First-principles data

| compound | symmetry | system | functional | remark | result |
|---|---|---|---|---|---|
| LBGO (LaGeBO₅) | P3₁ | - | r2SCAN | - | Psp 4.5 μC/cm²; switching energy barrier ΔE (upper limit) 3.9 meV/atom; upper limit on the depth of the polar energy well 3.9 meV/atom; upper bound on the ideal switching field 19.8 MV/cm; total-energy difference E(nonpolar reference) − E(polar) 3.9 meV/atom |
| amorphous B74Si17O9 at 2.063 g/cm³ | - | - | r2SCAN+rVV10 | a learned potential made the glass; this method failed its lab check; its conductivities tend to be low | Allen–Feldman κ at 600 K 1.06 W/m-K |
| AlAu₆Ge₂ | C2/m | - | r2SCAN | - | number of electrons in occupied 4p states per Ge atom 2.7; barycentre of the filled part of the Ge 4p band referenced to the Fermi energy -4.19 eV |
| SnS₃ | P2₁/m | at 1.5 GPa | HSE06 | - | calculated minimum direct band gap 0.615 eV; median optical transition energy 2.427 eV |
| HfBe₂ | P6/mmm | (11-20) slab, t_film = 15.1 Å | HSE06 | - | electronic density of states near the Fermi level (within about 0.2 eV) 0.556 states/eV per atom |
| ordered Sr₀.₂₅Ca₀.₇₅Te | Cmmm | - | r2SCAN+rVV10 | - | mean force-constant self-term for Sr 76 N/m; mean force-constant self-term for Ca 60 N/m; mean force-constant self-term for Te 72 N/m |
| K2Li2HfSe4 | C2/m | - | r2SCAN | - | stiffness matrix element C46 2.7 GPa |
| CuAuSe4 | P21/m | - | r2SCAN+SOC | The undoped crystal's own electrons and holes change the coefficient by 10 μV/K or more up to 10¹⁹ per cm³ at 300 K, up to 10²⁰ at 600 K and up to 10²⁰ at 900 K, and the second set's often at heavier doping and lower temperature too. Those values, of which some even have their sign reversed, hang on the gap, and on giving electrons and holes the same relaxation time. r2SCAN usually makes a gap too narrow. HSE06 gives these bands a gap of 0.52 eV | intrinsic conductivity per relaxation time σ/τ at 300 K along the least conductive axis 0.12 ×10¹⁸ per Ω m s; intrinsic conductivity per relaxation time σ/τ at 600 K along the least conductive axis 0.99 ×10¹⁸ per Ω m s; intrinsic conductivity per relaxation time σ/τ at 900 K along the least conductive axis 2.5 ×10¹⁸ per Ω m s |
| C₂H₄AgN₅O₅ | Cc | holes | r2SCAN+SOC | The holes are so heavy that they may hop rather than move in bands, which the calculation assumes | Seebeck coefficient S at T = 900 K and doping concentration 1e+18 cm⁻³ 828 μV/K; Seebeck coefficient S at T = 900 K and doping concentration 1e+19 cm⁻³ 629 μV/K; Seebeck coefficient S at T = 900 K and doping concentration 1e+20 cm⁻³ 431 μV/K; Seebeck coefficient S at T = 900 K and doping concentration 1e+21 cm⁻³ 230 μV/K |
| AuCuPd | Cmcm | - | r2SCAN | - | avg. Bader charge (Pd) -0.13 e; avg. Bader charge (Cu) 0.22 e; avg. Bader charge (Au) -0.10 e |
| FeCuSb | P4/nmm | - | PBEsol | - | current-weighted electron mean free path at 300 K 9.5 nm; current spin polarization (majority spin positive) 73 % |
| GaMnZr₂ | P4/mmm | - | r2SCAN | - | minimum zirconium–gallium bond distance d_min 2.93 Å; minimum zirconium–manganese bond distance d_min 2.96 Å |
| UCo₂N₂ | Cmcm | - | r2SCAN | - | V/N 12.5 Å^3/atom |
| MoN(10-10) deposited on InGaN₂(100) [wurtzite (11-20)] | - | - | r2SCAN+rVV10 | - | shortest film–substrate distance 1.86 Å; interface dipole 1.14 eV |
| Ba6Ni5O15 | R32 | - | r2SCAN | - | maximum atom-resolved spin moment 1.642 μ_B |
| AgLiZr | P4/nmm | - | HSE06 | without LO-TO splitting | highest optical phonon frequency at Γ 346 cm⁻¹ |